[r2SCAN+rVV10 with HSE06 band edges] ordered CdSe0.5S0.5 (space group P3m1, No. 156), Se_S, growth conditions most conducive to defect formation: energy of defect formation with the Fermi level at the gap centre = 0.01 eV
[r2SCAN with HSE06 band edges] ZnGaAsS (space group R3m, No. 160), V_Ga, growth conditions most conducive to defect formation (remark: further charges may be stable): energy of defect formation with the Fermi level at the gap centre = 2.19 eV
[r2SCAN+rVV10 with HSE06 band edges] CdAlSbS (space group R3m, No. 160), Sb_S, growth conditions most conducive to defect formation (remark: further charges may be stable): energy of defect formation with the Fermi level at the gap centre = 0.46 eV
[r2SCAN with HSE06 band edges] CoP2 (space group P2_1/c, No. 14), V_Co, growth conditions most conducive to defect formation (remark: further charges may be stable): energy of defect formation with the Fermi level at the gap centre = 4.01 eV
[r2SCAN+rVV10 with HSE06 band edges] BiInSe3 (space group R3m, No. 160), H_i, growth conditions most conducive to defect formation: energy of defect formation with the Fermi level at the gap centre = 1.11 eV
[r2SCAN with HSE06 band edges] CaGe2O5 (space group Pbam), La on Ca's site, in the growth that favours it most: energy of defect formation with the Fermi level at the gap centre = -0.62 eV
[r2SCAN with HSE06 band edges] ordered Cd0.25Zn0.75Se (space group P-43m, No. 215), Se_i, growth conditions most conducive to defect formation: energy of defect formation with the Fermi level at the gap centre = 2.03 eV
[r2SCAN with HSE06 band edges] La2Si2O7 (space group P1), interstitial La, in the growth that favours it most: energy of defect formation with the Fermi level at the gap centre = 2.91 eV
[r2SCAN with HSE06 band edges] YSc3Se6 (space group P2_1/m, No. 11), Mg_Sc, crystallographic site 2e at (0.17, 0.25, 0.6), synthesis conditions most favoring the defect: energy of defect formation with the Fermi level at the gap centre = -0.08 eV
[r2SCAN with HSE06 band edges] Al5As3S3 (space group Pmm2, No. 25), As_Al, 1a site, fractional coordinates 0, 0, 0, growth limit where the defect forms most readily (remark: further charges may be stable): energy of defect formation with the Fermi level at the gap centre = 1.57 eV
[r2SCAN+rVV10 with HSE06 band edges] AuAlTe2 (space group P4_2/m, No. 84), F_Te, growth conditions most conducive to defect formation: energy of defect formation with the Fermi level at the gap centre = 1.52 eV
[r2SCAN with HSE06 band edges] X1-Lu2SiO5, Cl_O, crystallographic site 4e at (0.29, 0.06, 0.3), synthesis conditions most favoring the defect: energy of defect formation with the Fermi level at the gap centre = 2.06 eV
[r2SCAN with HSE06 band edges] orthorhombic KCaF3 (space group Pnma, No. 62), Ca_K, growth conditions most conducive to defect formation (remark: further charges may be stable): energy of defect formation with the Fermi level at the gap centre = -2.03 eV
[r2SCAN with HSE06 band edges] CaIn2F8 (space group C2/m, No. 12), H_i, growth conditions most conducive to defect formation: energy of defect formation with the Fermi level at the gap centre = -0.46 eV
[r2SCAN with HSE06 band edges] LaTa3O9 (space group C2/m, No. 12), Zr_La, growth conditions most conducive to defect formation (remark: further charges may be stable): energy of defect formation with the Fermi level at the gap centre = 0.11 eV
[r2SCAN with HSE06 band edges] PdSO4 (space group C2/c, No. 15), V_O, 8f position, fractional coordinates 0.17, 0.06, 0.79, synthesis conditions most favouring the defect (remark: further charges may be stable): energy of defect formation with the Fermi level at the gap centre = 0.74 eV
[r2SCAN+rVV10 with HSE06 band edges] BiS2 (space group C2/m, No. 12), Br_S, 4i site, fractional coordinates 0.16, 0, 0.84, growth regime where this defect forms most readily: energy of defect formation with the Fermi level at the gap centre = 0.83 eV
[r2SCAN with HSE06 band edges] fischesserite (Ag3AuSe2), Au_i, growth conditions most conducive to defect formation: energy of defect formation with the Fermi level at the gap centre = 0.77 eV
[r2SCAN with HSE06 band edges] cristobalite-type GeO2 (space group P4_12_12, No. 92), O_i, growth conditions most conducive to defect formation: energy of defect formation with the Fermi level at the gap centre = 2.96 eV
[r2SCAN+rVV10 with HSE06 band edges] In2Se3 (space group Cc, No. 9), V_In, 4a site, fractional coordinates 0, 0.08, 0, growth limit where the defect forms most readily (remark: further charges may be stable): energy of defect formation with the Fermi level at the gap centre = 1.44 eV
[r2SCAN with HSE06 band edges] Sr3WN4 (space group Pmn2_1, No. 31), Sr_i, growth conditions most conducive to defect formation (remark: further charges may be stable): energy of defect formation with the Fermi level at the gap centre = 1.65 eV
[r2SCAN+rVV10 with HSE06 band edges] InAsS3 (space group Pnma, No. 62), Mg_In, growth conditions most conducive to defect formation: energy of defect formation with the Fermi level at the gap centre = 0.93 eV
[r2SCAN with HSE06 band edges] BeO (space group P4_2/mnm, No. 136), Cu_Be, growth conditions most conducive to defect formation (remark: further charges may be stable): energy of defect formation with the Fermi level at the gap centre = 1.63 eV
[r2SCAN+rVV10 with HSE06 band edges] ThNI (space group P4/nmm, No. 129), S_N, growth conditions most conducive to defect formation (remark: further charges may be stable): energy of defect formation with the Fermi level at the gap centre = 0.92 eV
[r2SCAN with HSE06 band edges] LaAlO3 (space group Cmcm), F on O's site, site 8f at 0 0.31 0.09, in the growth that favours it most (remark: further charges may be stable): energy of defect formation with the Fermi level at the gap centre = -0.80 eV
[r2SCAN with HSE06 band edges] BeSiAsP (space group I2_12_12_1, No. 24), C_As, growth conditions most conducive to defect formation: energy of defect formation with the Fermi level at the gap centre = 1.60 eV
[r2SCAN with HSE06 band edges] AgCuHgSiSe4 (space group I-4, No. 82), H_i, growth conditions most conducive to defect formation: energy of defect formation with the Fermi level at the gap centre = 1.21 eV
[r2SCAN with HSE06 band edges] BeCdGe2P4 (space group I-4, No. 82), V_P, growth conditions most conducive to defect formation (remark: further charges may be stable): energy of defect formation with the Fermi level at the gap centre = 1.35 eV
[r2SCAN+rVV10 with HSE06 band edges] Ca5MgTe6 (space group C2/m, No. 12), F_Te, 4i site, fractional coordinates 0.26, 0, 0.74, growth regime where this defect forms most readily: energy of defect formation with the Fermi level at the gap centre = 1.49 eV
[r2SCAN with HSE06 band edges] ε-Ag2V4O11 (space group C2/m), Sr on Ag's site, in equilibrium with the phases into which the crystal would decompose: energy of defect formation with the Fermi level at the gap centre = 0.07 eV
[r2SCAN with HSE06 band edges] Cu2HgSiTeS3 (space group Cm, No. 8), V_Te, growth conditions most conducive to defect formation: energy of defect formation with the Fermi level at the gap centre = 0.58 eV
[r2SCAN with HSE06 band edges] ErCuS2 (space group Pnma), P on S's site, site 4c at 0.46 0.25 0.74, in the growth that favours it most: energy of defect formation with the Fermi level at the gap centre = 1.00 eV